First-principles data

crystal	space group	system	method	remark	result
copper(II) telluride	R3m, rhombohedral	-	HSEsol	-	computed VBM–CBM gap 0.00 eV
Al1 Sn1 Te3 Tl1	Cmcm, orthorhombic	recoil-free γ-ray resonance absorption by tin-119	r²SCAN+rVV10	-	Sn Mössbauer isomer shift with respect to CaSnO3 or SnO2 3.63 mm/s; quadrupole splitting ΔEQ of Sn -0.30 mm/s; electric field gradient Vzz at Sn 3.62 ×10²¹ V/m²; quadrupole asymmetry parameter for tin 0.23
kesterite Cu2ZnGeTe4	-	+1.5% uniaxial strain along [001]	vdW-DF	-	V/N 31.0 A^3/atom
F6 Se1 Sr1	Fm-3m, cubic	-	r2SCAN meta-GGA	-	number of electrons in occupied 4p states per Se atom 1.6; VBM-referenced center of mass of the occupied Se 4p partial DOS -6.36 eV; number of electrons in occupied 2p states per F atom 5.5; VBM-referenced center of mass of the occupied F 2p partial DOS -3.23 eV
NiCu2Zn3	P-3m1	(10-10) surface, 7.1 Å film	r2SCAN meta-GGA	-	E_vac − EF 4.61 eV
Ru2ZnB2	Cmmm	-	r2SCAN meta-GGA	-	incompressibility 217 GPa
CaGa4O7	C2/c	-	N12	-	formation energy -2.16 eV per atom
O2 Rb1 Sm1	R-3m, rhombohedral	O self-interstitial, in the growth that favours it most	r²SCAN with HSE06 band edges	-	defect formation enthalpy with the Fermi energy at midgap 1.70 eV
Ba2 Li1 O6 Ru1	I4/mmm, tetragonal	on the lattice of LiSr2RuO6	HSE06 hybrid DFT	-	computed VBM–CBM gap 0.00 eV
CaAgP3O9	P-1	electrons	HSE06 with spin–orbit coupling	-	thermopower S with 1e+18 carriers/cm³ at 900 K -572 μV/K; thermopower S with 1e+19 carriers/cm³ at 900 K -375 μV/K; thermopower S with 1e+20 carriers/cm³ at 900 K -187 μV/K; thermopower S with 1e+21 carriers/cm³ at 900 K -47 μV/K
barium yttrium oxide	Fd-3m, cubic	-	PET-OMat-S (machine-learned potential)	-	lowest zone-centre optic mode frequency (negative when imaginary) 59.88 cm^-1
rock-salt lead(II) telluride	-	-	strained cells' levels (r²SCAN, without spin-orbit coupling)	-	hole deformation potential 2.8 eV
Cl2 K2 O1 Rb2	I4/mmm, tetragonal	-	r²SCAN+rVV10	-	average QTAIM charge of Rb 0.82 e; average QTAIM charge of K 0.80 e; average QTAIM charge of O -1.51 e; average QTAIM charge of Cl -0.87 e
Cu2 O4 Sr1	I41/a, tetragonal	substitutional Li impurity at the Sr site, in equilibrium with the phases into which the crystal would decompose	r²SCAN with HSE06 band edges	-	formation energy in the +1 charge state with the Fermi level at the valence band maximum 2.12 eV; formation energy in the -1 charge state with the Fermi level at the valence band maximum 3.90 eV
Al3 Hf2 Ni1 Rh2 Ti1	Amm2, orthorhombic	-	r2SCAN meta-GGA	-	reflectivity (450 nm) 52 %; reflectivity (550 nm) 55 %; reflectivity (633 nm) 53 %; reflectivity (650 nm) 53 %
La2Ir3Ga	R-3m	-	r2SCAN meta-GGA	-	formation energy -0.80 eV per atom
ordered Mg0.5Hg0.5S	P3m1, trigonal	-	r2SCAN meta-GGA	-	lowest zone-centre optic mode frequency (negative when imaginary) 21.45 cm^-1
Ce2 N4 Np1 U1	P2/m, monoclinic	-	r2SCAN meta-GGA	-	worst-axis ρ0λ 38.8 ×10⁻¹⁶ Ω m²
La6Bi3Sb2Se	C2/m	-	r²SCAN+rVV10	-	C11 133 GPa; C12 18.3 GPa; C13 21.8 GPa; C22 99.5 GPa; C23 55.4 GPa; C33 94.9 GPa
amorphous B0.8Mg0.2O1.4 on 4H-SiC	-	-	r2SCAN meta-GGA	a learned potential made the glass	insulator density 1.877 g/cc; ε∞ of the gate dielectric 2.125
Ca1 Cd1 O6 Si2	P-1, triclinic	-	r2SCAN meta-GGA	-	energy above the convex hull 0.0 meV/atom; cohesive energy 5.78 eV per atom; theoretical density 3.90 g/cc
Al1 Mn3	P4/mmm, tetragonal	-	DFT (PBEsol)	-	formation energy -0.13 eV per atom
Sc6 Si1 Zn23	Fm-3m, cubic	-	r2SCAN meta-GGA	-	computed VBM–CBM gap 0.00 eV
spinel Ni2CoS4	-	-	r2SCAN meta-GGA	-	interband part of Im ε(ω) at a photon energy of 3 eV 10; interband part of Im ε(ω) at a photon energy of 5 eV 3.0
Ni1 Sc6 Te2	P-62m, hexagonal	-	r2SCAN meta-GGA	-	magnetization M 0.08 μB per atom
NaPt3B	P6/mmm	-	r2SCAN meta-GGA	-	formation energy -0.50 eV per atom
Ba2 H2 Se1	I4/mmm, tetragonal	-	AM05	-	conduction-band effective mass 0.46 m_e
TlSrSmBr6	P-31c	-	r²SCAN+rVV10	-	density-of-states mass of conduction electrons 2.9 m_e; conduction band effective density of states Nc at room temperature 1.2e+20 cm⁻³; energy separation between the two lowest conduction bands 0.01 eV; hole eff. mass 0.81 m_e; density of states effective mass of holes 0.77 m_e; effective density of states in the valence band at room temperature 1.7e+19 cm⁻³
Pb2CuWO6	Fm-3m	-	DFT (PBEsol)	-	electronic density of states near the Fermi level (within about 0.2 eV) 0.199 states/eV per atom; near-EF spin polarization -94.41 %; maximum local spin moment 0.641 μB
At1 Cl5 Rb6	C2/m, monoclinic	-	r²SCAN+rVV10 shifted to the HSE06 gap	-	n∞ 1.60; ε∞ 2.56; index of refraction at 589 nm 1.62; optical anisotropy Δn in the long-wavelength limit 0.002; birefringence (λ = 589 nm) 0.002; Abbe number (νd) 37
C3H6N10O2	Pc	-	r²SCAN+rVV10 shifted to the HSE06 gap	-	n∞ 1.83; ε∞ 3.35; index of refraction at 589 nm 1.92; optical anisotropy Δn in the long-wavelength limit 0.601; birefringence (λ = 589 nm) 0.710; Abbe number (νd) 10
hafnium orthosilicate	I41/amd, tetragonal	hafnium–oxygen divacancy (V_Hf–V_O)	HSE06 hybrid DFT	v_Hf(-4) may not be converged	E_bind (EF = Ev + Eg/2, positive if bound) 3.22 eV